First-principles data

According to r²SCAN, Sr3Mo4O12 in Im-3m has a bulk modulus of 198 GPa.
At the r²SCAN level, ordered Zr2.5Ti0.5Zn2 in #123 shows a bulk modulus of 108 GPa.
According to r²SCAN, IrAgZn4 in #12 has a bulk modulus of 126 GPa.
At the r²SCAN level, ScHf2Sb in #63 shows a bulk modulus of 94 GPa.
At the PBEsol level, GaB3N4 in #215 shows a bulk modulus of 316 GPa.
According to PET-OMat-S (machine-learned potential), MoIr5 in #65 has a bulk modulus of 327 GPa.
According to r²SCAN, Rh6InAl4Sn in #47 has a bulk modulus of 197 GPa.
At the r²SCAN level, Ca3Sn in #194 shows a bulk modulus of 32 GPa.
At the r2SCAN+U level, MnSiF6 in P21/c shows a bulk modulus of 28 GPa.
At the r2SCAN+rVV10 level, Cu2ZnSiSe3S in Cm shows a bulk modulus of 79 GPa.
According to r2SCAN+rVV10, Rb2Sc2Bi2S in #139 has a bulk modulus of 31 GPa.
According to r²SCAN, VCr2Si in #40 has a bulk modulus of 197 GPa.
According to r²SCAN, Zn4P6N12S in #217 has a bulk modulus of 165 GPa.
At the r²SCAN level, SrCu3Ga2 in #63 shows a bulk modulus of 77 GPa.
At the r²SCAN level, ordered Ta0.5Nb0.5PdB in #38 shows a bulk modulus of 249 GPa.
According to MACE-MPA-0 (machine-learned potential), HfRh4Cu2Si in #123 has a bulk modulus of 217 GPa.
According to r²SCAN, LaMnTi2O6 in #137 has a bulk modulus of 202 GPa.
According to r²SCAN, Y4GaN3 in #194 has a bulk modulus of 123 GPa.
According to PBEsol, HgZn10Tl in #141 has a bulk modulus of 76 GPa.
At the r²SCAN level, SrMg2P2O8 in #147 shows a bulk modulus of 83 GPa.
At the r²SCAN level, Au5In in #12 shows a bulk modulus of 136 GPa.
At the r²SCAN level, MgCuAu2 in P4/mmm shows a bulk modulus of 122 GPa.
At the r2SCAN+rVV10 level, CNSOF5 in #2 shows a bulk modulus of 13 GPa.
According to r²SCAN, Mn6Ga2Ge in #12 has a bulk modulus of 80 GPa.